Computed values

| Compound | Space group | Theory | Volume of the unit cell (hexagonal axes, 30 atoms) [Å³] | Volume per atom [Å³] |
|---|---|---|---|---|
| rhombohedral WTiLi2O6 | R3, rhombohedral | vdW-DF-cx | 304.1 | 10.14 |